First-principles data

SevenNet-l3i5 (machine-learned potential) run on CaYPd4Si2P2 (P4mm), 1 + 1 superlattice finished: volume per atom = 17.1 A^3/atom